B2 RuTi (Pm3̄m, No. 221) / GGA-PBE / cell volume V: 29.23 Å³ / number of atoms in the cell: 2
ditantalum silicide (Ta₂Si) (I4/mcm, No. 140) / GGA-PBEsol / unit cell volume: 189.9 Å³ / number of atoms in the cell: 12
mercury sulfide (HgS) (Cmc2₁, No. 36) / DFT-LDA / cell volume (8 atoms): 198.4 Å³
CoCuAsO₅ (P2₁/c, No. 14) / r2SCAN+U+rVV10 / cell volume (64 atoms): 592.0 Å³ / volume per atom: 9.250 Å³
NiCaAs₂ (P4/nmm, No. 129) / r²SCAN / cell volume: 153.2 Å³ / number of formula units Z: 2
Hf₃Ge₃Si₆N₁₆ (P1, No. 1) / GGA-PBEsol / cell volume (28 atoms): 344.3 Å³
Zn₂Mg₂H₅F₃ (Cm, No. 8) / PET-MAD-S 1.6 (machine-learned potential) / volume of the conventional unit cell (24 atoms): 241.1 Å³
SnMnLi₂Se₄ (I4̄, No. 82) / HSE / cell volume V (Z = 2): 411.7 Å³
Pd₃Sc₂Si₂ (Pbam, No. 55) / r²SCAN / volume of the unit cell (Z = 2): 225.5 Å³
TaTi3Si2Ge2 (Pmmm) / GGA-PBE / volume of the unit cell (Z = 1): 126.1 Å³ / volume per atom: 15.76 Å³
SrIn2Bi2 (P63/mmc) / r2SCAN+rVV10 / cell volume (Z = 2): 355.4 Å³
Co₄BaO₇ (P6₃/m, No. 176) / r²SCAN (remark: not the ground state) / cell volume (24 atoms): 288.7 Å³
selenium (Se) (Cmcm, No. 63) / HSE06+D3 / unit cell volume (8 atoms): 248.7 Å³
Al₃Ni₄Hf (R3̄m, No. 166) / r²SCAN / cell volume (hexagonal axes, Z = 3): 307.9 Å³ / volume per atom: 12.83 Å³
Pt₅CoFe₄ (P4/mmm, No. 123) / EAM (force field) / unit cell volume: 128.5 Å³ / number of formula units Z: 1
Ru₆TiScB (I4̄m2, No. 119) / SevenNet-0 (machine-learned potential) / unit cell volume: 257.6 Å³ / number of formula units Z: 2
V₂TiO₇ (Pa3̄, No. 205) / r²SCAN / conventional cell volume (Z = 4): 628.8 Å³
BaBiAsB2O7 (R3) / MS-PBEl / volume of the unit cell (hexagonal axes, 36 atoms): 504.2 Å³
CuScSrTe₃ (P2₁/m, No. 11) / PET-OMAD-S (machine-learned potential) / unit-cell volume: 333.9 Å³ / number of atoms in the cell: 12
weberite-type Na₂Te₂O₇ / r²SCAN / unit cell volume: 547.8 Å³ / number of formula units Z: 4
InNbTi₂ (Fm3̄m, No. 225) / r²SCAN / unit-cell volume (Z = 4): 286.8 Å³
Ag₁₁MnO₂ (C2/m, No. 12) / r²SCAN / cell volume V (Z = 2): 443.0 Å³
Ga₆Se₂Te₇ (C2/m, No. 12) / rev-vdW-DF2 / unit-cell volume: 769.3 Å³ / number of formula units Z: 2
Ga₃Rb₂ (I4/mmm, No. 139) / r²SCAN / unit cell volume (20 atoms): 590.2 Å³